Calculated properties

1. Pd3P2S8 (#164): PBE lattice constant a 7.251 Å, lattice constant c 7.621 Å; vs measured: a = 6.836, c = 7.239 Å (trigonal, single crystal)
2. Zr3GeN (#63): r2SCAN volume 16.9 Å³/atom